Computed values

- BiGaO3 (Cm): SevenNet-0+D3(BJ) (machine-learned potential) volume of the unit cell (10 atoms) 132.2 Å³
- AlSnO3 (P-31m): MACE-MPA-0 (machine-learned potential) volume of the unit cell (10 atoms) 142.0 Å³
- Tl2LiBiCl6 (P4/mmm): PBE volume of the unit cell (10 atoms) 312.6 Å³, volume per atom 31.26 Å³
- K2MgGeSeS3 (Cm): vdW-DF2 volume of the unit cell 427.8 Å³, number of atoms in the cell 16, volume per atom 26.74 Å³
- Ga2O3 (Pbcn): LDA cell volume V (20 atoms) 186.2 Å³
- ordered HgS0.5Se0.5 (R3m): r2SCAN unit cell volume (hexagonal axes) 336.5 Å³, number of atoms in the cell 12
- CdCl2 (I-42d): r2SCAN+rVV10 cell volume V 337.3 Å³, number of atoms in the cell 12
- CoMnFe4O8 (F-43m): r2SCAN+U unit cell volume 612.6 Å³, number of formula units Z 4
- Ca3Mg4Ag2La3 (Imm2): PET-OMAD-S (machine-learned potential) unit cell volume (Z = 2) 682.9 Å³, volume per atom 28.46 Å³
- La4PSe3 (I4/mmm): r2SCAN+rVV10 unit cell volume (Z = 2) 447.0 Å³, volume per atom 27.94 Å³
- MgCd2Se3 (P3m1): LDA cell volume (Z = 1) 162.1 Å³
- LiAlSi2As4 (I-4): r2SCAN unit cell volume 345.6 Å³, number of atoms in the cell 16